Simulation summary

FeAu2AlO4 in C2/m; r²SCAN+U; cell volume V: 188.8 Å³; number of formula units Z: 2
Sc2Ga2AlN5 in R3m; DFT (LDA); unit cell volume (hexagonal axes, 30 atoms): 290.5 Å³; volume per atom: 9.682 Å³
MgZn2Se2Te in P3m1; DFT (PBEsol); volume of the conventional unit cell (6 atoms): 152.8 Å³
Ruddlesden–Popper Sr4V3O10; SevenNet-l3i5 (machine-learned potential); volume of the unit cell (34 atoms): 435.0 Å³
Zr2AuGe2 in P4/mbm; DFT (r2SCAN); cell volume V: 184.1 Å³; number of atoms in the cell: 10; volume per atom: 18.41 Å³
Cs2Pb2AsP in R3m; hybrid DFT (HSE06); conventional cell volume (hexagonal axes): 665.5 Å³; number of atoms in the cell: 18
TiSe2 in P6_3mc; rev-vdW-DF2; unit cell volume: 131.3 Å³; number of atoms in the cell: 6; volume per atom: 21.88 Å³
HfVPt2 in Imma; OFR2; unit cell volume: 258.7 Å³; number of atoms in the cell: 16
Mg2Cd4S5Te in Cm; DFT (PBEsol); cell volume V (24 atoms): 613.3 Å³
CoSe in I4/m; DFT (PBEsol); unit-cell volume (Z = 8): 246.7 Å³
BaZrN2 in R-3m; DFT (LDA); unit cell volume (hexagonal axes, 12 atoms): 184.0 Å³
In6Bi2SbSe3 in C2/m; DFT (r2SCAN); unit cell volume: 659.2 Å³; number of formula units Z: 2; volume per atom: 27.47 Å³
WNiAl2 in Fm-3m; DFT (r2SCAN); cell volume V: 218.3 Å³; number of atoms in the cell: 16
Ga15Mo8AsO48 in Fmm2; r²SCANh; unit-cell volume: 2938 Å³; number of atoms in the cell: 288
Sc2InAgSe4 in P2/m; DFT (PBEsol); volume of the unit cell (8 atoms): 180.6 Å³
MgO; DFT (LDA); unit cell volume (Z = 4): 73.33 Å³